Simulation summary

ZnBaGeSb2 in P-6m2; r2SCAN meta-GGA; unit-cell volume: 340.5 Å³; number of formula units Z: 2
In2Al3P3As2 in Cm; r2SCAN+D3(BJ); unit-cell volume (20 atoms): 461.5 Å³
Sc2MgBr6 in C2/m; r2SCAN+rVV10; unit-cell volume (18 atoms): 477.9 Å³
Co2KN2 in I4/mcm; DFT (PBEsol); unit-cell volume: 333.8 Å³; number of formula units Z: 4